{"formula": "Rh2SrGeAs", "sg": "I4mm", "xc": "r2SCAN meta-GGA", "unscreened plasma energy of free electrons [eV]": 3.46, "least unscreened plasma energy over polarisations [eV]": 3.21, "lowest plasmon [eV]": 13.15, "sunlight absorbed by an opaque piece [%]": 49, "daylight through a 10 nm film [%]": 29, "width of hyperbolic range [eV]": 0.00}